Compound & Space group & System & Functional & Result \\
\hline
AgCdAlTe3 & Cm & -0.8% (001) biaxial strain & DFT-HSE06 & longest Cd bond length in the first coordination shell 2.879 Å; (001) out-of-plane strain 0.863 % \\
ordered Cd0.6Zn0.4Se0.6S0.2Te0.2 & Cm & uniaxial [010] strain of +2% & DFT-HSE06 & longest Cd bond length in the first coordination shell 2.812 Å; average strain perpendicular to the loading direction -0.624 % \\